Formula; Space group; Theory; Result
TaHf6; I4/mmm; mBEEF; "cell volume 291.3 Å³; number of atoms in the cell 14"
NiScF5; C2/c; r2SCAN+U; unit cell volume (Z = 4) 357.6 Å³
In4SnPb3; C222; MACE-MPA-0 (machine-learned potential); "volume of the conventional unit cell 467.2 Å³; number of atoms in the cell 16"
R8 Ge; -; Tersoff (force field); unit cell volume (hexagonal axes, 24 atoms) 502.2 Å³
ZrO2; I41/acd; r2SCAN meta-GGA; "unit cell volume (24 atoms) 264.2 Å³; volume per atom 11.01 Å³"
RuGa6; Cmcm; r2SCAN meta-GGA; "cell volume V 450.5 Å³; number of formula units Z 4"
Ca(XeF2)4(AsF6)2; P21; r2SCAN+rVV10; volume of the conventional unit cell (Z = 2) 931.0 Å³
NaBiSe2; R-3m; PBE+D3; "unit cell volume (hexagonal axes) 323.6 Å³; number of formula units Z 3"
WIrNiSi3; Pmm2; SG4; unit-cell volume (Z = 1) 89.75 Å³
Li2IrCd; F-43m; rev-vdW-DF2; "unit cell volume (16 atoms) 250.1 Å³; volume per atom 15.63 Å³"
Ga4AlSb5; Imm2; PET-OMAD-S (machine-learned potential); "cell volume V 572.7 Å³; number of formula units Z 2; volume per atom 28.63 Å³"
Ruddlesden–Popper Sr4Ru3O10; Cmce; r2SCAN meta-GGA; "volume of the unit cell 871.1 Å³; number of formula units Z 4"
PdAuNiSn2; P3m1; HSE06 hybrid DFT; volume of the unit cell (5 atoms) 91.16 Å³
MgCd6O7; Imm2; MACE-MPA-0 (machine-learned potential); "conventional cell volume 455.0 Å³; number of atoms in the cell 28"
Y2HfP3; I4/mmm; vdW-DF2; "volume of the conventional unit cell 266.8 Å³; number of atoms in the cell 12; volume per atom 22.23 Å³"
Y3Ga5O12; Ia-3d; LAK; conventional cell volume (Z = 8) 1904 Å³